First-principles data

## Ag₂S (Pn-3m)
DFT (PBEsol) results
unit cell volume: 151.0 Å³
number of formula units Z: 2